Compound & Symmetry & Functional & Energy gain ΔE of the lowest spin order identified, collinear or noncollinear, vs. the candidate's own order [meV per magnetic atom] & Energy gain of noncollinear order at fixed geometry [meV per magnetic atom] & Stabilisation energy of non-collinear magnetic order with respect to the lowest-energy collinear order [meV per magnetic atom] & Noncoplanar stabilization energy relative to the most stable coplanar or collinear spin configuration [meV per magnetic atom] & Magnetisation with non-collinear order allowed [T] & net magnetic moment per magnetic atom with unconstrained spin directions [μB] \\
\hline
cubic Tc$_4$Cu$_3$CaO$_{12}$ & #204 & r²SCAN+U+rVV10 & 11.2 & 15.3 & 11.2 & 0.0 & 0.09 & 0.23 \\